DFT results

Be13C5N2 (P-3m1) by DFT-r2SCAN -> cell volume (20 atoms) 141.0 Å³
NbNaO2 (P6_3/mmc, #194) by DFT (LDA) -> conventional cell volume 83.36 Å³, number of formula units Z 2